Computed values

Calculations on hexagonal ordered BaPdSb0.5As0.5 in P-6m2, No. 187 with r2SCAN+rVV10 yield a states at Fermi level with spin-orbit coupling of 0.70 per eV per atom.